EuNH in Pnma was studied in DFT-r2SCAN, where its μ_Eu equals 6.62 μB and its μ_N equals -0.04 μB.

Within r²SCAN+U, IrNiNaF6 in P-31c is found to have a μ_Ni of 1.75 μB and a μ_F of 0.03 μB.

CrCuK2Se4 in Fddd was studied in r²SCAN+rVV10, where its μ_Cu equals -0.12 μB, its μ_Cr equals 1.53 μB and its μ_Se equals -0.08 μB.

Ag2CmO4 in C2/c was studied in DFT-r2SCAN, where its Cm magnetic moment equals 6.46 μB.